Crystal	Space group	Case	Method	Electron-phonon coupling constant
tetragonal Ni$_{2}$ScTi	No. 123	spin-orbit: if heavy	linear response in r2SCAN	0.75
orthorhombic BaGeNi	No. 62	-	linear response in r2SCAN	0.52